* Sb₄AsTe₇ [P3̄m1]: r2SCAN Ep,mid/Ep,max of the three principal plasma energies 1, integrated solar absorptance A_sol of an optically flat surface 24 %, visible light transmission (VLT) at 10 nm film thickness 10 %, −ε′/ε″ (633 nm) 0.74, reflectance at 633 nm 78 %, polarization contrast in reflectance at 633 nm 1 points
* intermetallic Ba₂Ag₃In [Cm]: r2SCAN Ep,mid/Ep,max of the three principal plasma energies 0.81, integrated solar absorptance A_sol of an optically flat surface 40 %, visible light transmission (VLT) at 10 nm film thickness 35 %, −ε′/ε″ (633 nm) 0.46, reflectance at 633 nm 60 %, polarization contrast in reflectance at 633 nm 7 points